{"formula": "AlBN₂", "sg": "No. 6", "case": "under biaxial strain of -1.5% in the (100) plane", "xc": "PBEsol on HSE06 bands + spin-orbit coupling", "isotropic average of the electron mobility at T = 300 K [cm² V⁻¹ s⁻¹]": 154.1, "average in-plane electron mobility at 300 K (strain plane) [cm² V⁻¹ s⁻¹]": 183.5, "hole mobility at 300 K averaged over x, y and z [cm² V⁻¹ s⁻¹]": 19.52, "average hole mobility in the strained plane at 300 K [cm² V⁻¹ s⁻¹]": 24.28, "hole drift mobility perpendicular to the plane of strain (T = 300 K) [cm² V⁻¹ s⁻¹]": 9.994}